Computed values

Formula & Space group & Functional & Unit-cell volume (24 atoms) [Å³] & Volume per atom [Å³] \\
\hline
S8Sn3Zr & Cm, monoclinic & r2SCAN+D3(BJ) & 553.5 & 23.06 \\